Computed values

Compound; Space group; System; Functional; Energy relative to the Cm order with 100% unlike pairs [meV/atom]
Rb₄ZnCdGeSn; Cm; ordered Cm structure with 67% unlike-atom pairs; r²SCAN; 1.684